| Compound | Symmetry | Case | Functional | Result |
|---|---|---|---|---|
| Ag2TiF6 | P-31m | Mn substituting for Ag, 1 in 6 | r2SCAN | lattice constant a 5.490 Å; lattice constant c 4.617 Å; mean distance from the doped site to its 6 nearest neighbours 2.133 Å; change in volume per atom -7.082 % |
| BaSr3Au4Si4 | C2/m | - | vdW-DF2 | formation energy -0.63 eV/atom |